compound & space group & method & volume of the conventional unit cell (4 atoms) [Å³] & volume per atom [Å³] \\
\hline
HfZr2Al & No. 123 & SevenNet-l3i5 (machine-learned potential) & 83.55 & 20.89 \\